Calculated properties

Ti$_2$InN MAX phase(0001) surface, slab: large | r2SCAN | adsorption energy of OH by r2SCAN -2.936 eV